crystal & symmetry & method & result \\
\hline
CaV2O6 & C2/m & DFT (r2SCAN) & C46 19.9 GPa \\
Mg5Pd4Au & P4/mmm, #123 & DFT (r2SCAN) & C11 109 GPa; C12 99.5 GPa; C13 94.7 GPa; C33 116 GPa; C44 62.8 GPa; C66 53.6 GPa \\
CuVTe2 & P21/m & DFT (r2SCAN) & C11 91.5 GPa; C12 32.0 GPa; C13 30.8 GPa; C22 105 GPa; C23 38.3 GPa; C33 114 GPa \\
CuCNH2S2 & P212121, #19 & DFT (r2SCAN) & C44 12.5 GPa; C55 18.8 GPa; C66 22.2 GPa \\